Simulation summary

In experiments on CuInTe2 (I-42d), the linear thermal expansion coefficient is 7.1 10⁻⁶/K. Within GGA-PBEsol, chalcopyrite CuInTe₂ (remark: doubtful: differences from other cells or methods may come from unequal k-meshes, smearings or other settings) is found to have a mean linear thermal expansivity at 300 K of 7.691 ppm/K and a heat-capacity-weighted average of the mode Grüneisen parameters at 300 K of 0.866.